With DFT-PBEsol, we obtain for Hf$_{3}$As$_{4}$ (space group I-43d) a cell volume V of 517.9 Å³ and a number of atoms in the cell of 28. Calculations on Cd$_{2}$ZnS$_{3}$ (space group Imm2) with Stillinger-Weber (force field) yield a volume of the unit cell of 276.2 Å³, a number of atoms in the cell of 12 and a volume per atom of 23.01 Å³. Calculations on MgCoGe (space group P4/nmm) with r²SCAN+rVV10 yield a conventional cell volume (Z = 2) of 90.18 Å³. Calculations on ZnSiO$_{3}$ (space group Ibam) with DFT-PBE yield a unit cell volume (Z = 8) of 577.1 Å³ and a volume per atom of 14.43 Å³. Calculations on Ru$_{2}$PdSi$_{2}$ (space group P4/mbm) with GAM yield a cell volume (Z = 2) of 130.3 Å³. Calculations on AgBiO$_{2}$ (space group C2/m) with PET-OMat-S (machine-learned potential) yield a unit cell volume (16 atoms) of 303.5 Å³ and a volume per atom of 18.97 Å³. Calculations on K2Nb3SbO11 (space group P1) with DFT-r2SCAN yield a cell volume V (17 atoms) of 213.2 Å³ and a volume per atom of 12.54 Å³. With DFT (LDA), we obtain for orthorhombic SiS$_{2}$ (space group Ibam) a volume of the conventional unit cell of 270.4 Å³ and a number of atoms in the cell of 12. Calculations on LaZrN$_{2}$ (space group R-3m) with MS0 yield a volume of the conventional unit cell (hexagonal axes) of 174.2 Å³ and a number of atoms in the cell of 12. Calculations on AlGa$_{4}$Sb$_{3}$Se$_{3}$ (space group Pmm2) with PET-OMat-S (machine-learned potential) yield a volume of the conventional unit cell of 325.1 Å³, a number of formula units Z of 1 and a volume per atom of 29.56 Å³. Calculations on TiNbWAl (space group P4mm) with DFT-PBEsol yield a unit cell volume of 64.53 Å³ and a number of atoms in the cell of 4. With DFT-r2SCAN, we obtain for ScMn3Pt12 (space group P4/mmm) a unit-cell volume (16 atoms) of 242.4 Å³.